DFT results

Ca2CdZnTe2Se2 (Pmm2)
functional: r²SCAN
V/N: 33.7 Å^3/atom